First-principles data

Calculations on B2 MgRh with r²SCAN yield a strongest Raman line efficiency of 0 ×10⁻⁹ per cm per sr and a total Raman efficiency of 0 ×10⁻⁹ per cm per sr.